{"formula": "glassy La40O60 (at.%)", "case": "Mo-for-La substitution (Mo_La)", "xc": "HSE06", "remark": "this method missed its lab check; a learned potential made the glass", "standard deviation over sites of the vertical level above valence band (charge -1 to 0) [eV]": 0.32}
{"formula": "PbVOF5", "sg": "Pbcm", "xc": "r2SCAN", "nearest neighbours (V–O) [Å]": 1.57, "nearest neighbours (V–F) [Å]": 1.84, "nearest neighbours (Pb–F) [Å]": 2.46}
{"formula": "Ca2ClO4V", "sg": "Pbcm", "case": "Cl-on-O antisite defect (Cl_O), site 8e at 0.46 0.23 0.62", "xc": "HSE06", "transition level above valence band (+1/0) [eV]": 2.78, "transition level below conduction band (+1/0) [eV]": 2.15}
{"formula": "La3AgO6", "sg": "P2/m", "case": "holes", "xc": "r2SCAN + SOC", "remark": "The undoped crystal's own electrons and holes change the coefficient by 10 μV/K or more up to 10¹⁸ per cm³ at 900 K, and the second set's often at heavier doping and lower temperature too. Those values hang on the gap, and on giving electrons and holes the same relaxation time. r2SCAN usually makes a gap too narrow. HSE06 gives these bands a gap of 2.47 eV", "Seebeck coefficient at 600 K (doping 1e+18 per cm³) [μV/K]": 754, "Seebeck coefficient at 600 K (doping 1e+19 per cm³) [μV/K]": 556, "Seebeck coefficient at 600 K (doping 1e+20 per cm³) [μV/K]": 360, "Seebeck coefficient at 600 K (doping 1e+21 per cm³) [μV/K]": 178}